DFT results

r2SCAN gives MgHfSb₂O₈ [Immm, #71] a magnetic moment of 0.00 μB per formula unit.
r2SCAN predicts that LiAl₃B₂O₈ [Pmc2₁, #26] has a magnetic moment of 0.00 μB per formula unit.
r²SCAN+rVV10 gives CaPb₂Sb₂ [R-3m, #166] a magnetic moment of 0.00 μB per formula unit.
MS1 predicts that Ru₂Co₃Rh [Pmm2, #25] (remark: another spin order may be lower) has a magnetic moment of 6.57 μB per formula unit.